Simulation summary

Within r2SCAN+D3(BJ), ordered Ge0.5Si0.5O2 (Cmmm, #65) is found to have a unit-cell volume of 101.6 Å³ and a number of atoms in the cell of 12.
Sn3Au2 (P63/mmc, #194) was studied in r²SCAN, where its volume of the conventional unit cell equals 243.7 Å³ and its number of atoms in the cell equals 10.
HgTi3 (Pm-3m, #221) was studied in GGA-PBEsol, where its unit cell volume (4 atoms) equals 67.79 Å³.
Within GGA-PBE, BaNi2GeSn (I4mm) is found to have a volume of the conventional unit cell (Z = 2) of 222.5 Å³ and a volume per atom of 22.25 Å³.
Within PET-OMat (a learned potential that was trained on PBE), at its own relaxed structure and not DFT's, A15 V3Si (Pm-3n, #223) is found to have a unit cell volume (Z = 2) of 103.9 Å³.
Within r²SCAN, Hg4MgTbLi (Amm2, #38) is found to have a unit cell volume (Z = 4) of 601.4 Å³.
awaruite (FeNi3) was studied in PET-OMat-S (machine-learned potential), where its unit cell volume equals 44.03 Å³, its number of atoms in the cell equals 4 and its volume per atom equals 11.01 Å³.
Within SCAN, tetragonal TiBaO3 (P4mm, #99) is found to have a unit cell volume of 64.53 Å³ and a number of formula units Z of 1.
Cu5Co2 (C2/m, #12) was studied in EAM (force field), where its unit cell volume equals 162.9 Å³, its number of atoms in the cell equals 14 and its volume per atom equals 11.64 Å³.
Within r²SCAN, Na2AgSbS3 (P21/m) is found to have a unit cell volume of 337.8 Å³ and a number of atoms in the cell of 14.
Within r2SCAN+rVV10, MnLiS2 (I41/amd, #141) is found to have a volume of the conventional unit cell (16 atoms) of 254.1 Å³.
Pt2Te3 (R-3m, #166) was studied in GGA-PBEsol, where its unit cell volume (hexagonal axes) equals 703.0 Å³, its number of formula units Z equals 6 and its volume per atom equals 23.43 Å³.
Al2O3 (R-3, #148) was studied in r2SCAN+D3(BJ), where its volume of the conventional unit cell (hexagonal axes, 30 atoms) equals 265.2 Å³ and its volume per atom equals 8.839 Å³.
Within r²SCAN, OsInBaO6 (P312, #149) is found to have a unit cell volume of 143.3 Å³ and a number of atoms in the cell of 9.
WTiC2 (R-3m) was studied in GGA-PBE, where its unit cell volume (hexagonal axes, 12 atoms) equals 123.4 Å³ and its volume per atom equals 10.28 Å³.
Sc2S2Se (Immm, #71) was studied in DFT-LDA, where its cell volume V equals 213.3 Å³ and its number of formula units Z equals 2.
HfPuLiS4 (Imma, #74) was studied in r²SCAN, where its cell volume V equals 670.3 Å³ and its number of atoms in the cell equals 28.
AuLi2AsTe4 (P-42m) was studied in SevenNet-l3i5 (machine-learned potential), where its conventional cell volume equals 239.0 Å³, its number of atoms in the cell equals 8 and its volume per atom equals 29.87 Å³.
Within PBE0, MnPSe3 (R-3, #148) is found to have a cell volume (hexagonal axes) of 803.7 Å³, a number of formula units Z of 6 and a volume per atom of 26.79 Å³.
Ag2CuIn (C2/m) was studied in GGA-PBEsol, where its unit cell volume equals 131.3 Å³, its number of formula units Z equals 2 and its volume per atom equals 16.41 Å³.
Within PET-OMAD-S (machine-learned potential), KNa2BiO4 (I-42m) is found to have a unit-cell volume (16 atoms) of 273.7 Å³.
Within r²SCAN, Pt6CrNb (P4/mmm, #123) is found to have a cell volume of 122.5 Å³ and a number of formula units Z of 1.
Within GGA-PBE, MgSO4 (I41/amd, #141) is found to have a cell volume V (Z = 4) of 258.0 Å³ and a volume per atom of 10.75 Å³.
ScMgSb (P4/nmm) was studied in r2SCAN+rVV10, where its unit-cell volume equals 137.3 Å³, its number of formula units Z equals 2 and its volume per atom equals 22.89 Å³.